Calculated properties

Crystal, Symmetry, Theory, Result
Mn₄P₆N₁₂S, "I-43m, No. 217", r²SCAN, nearest neighbours (P–N) 1.63 Å; nearest neighbours (Mn–N) 2.11 Å; nearest neighbours (Mn–S) 2.40 Å
Ba2OsC2, P63/m, r²SCAN, density 6.71 g/cm³; energy above competing phases 128 meV/atom; cohesive energy 5.45 eV/atom; states at Fermi level 0.27 per eV per atom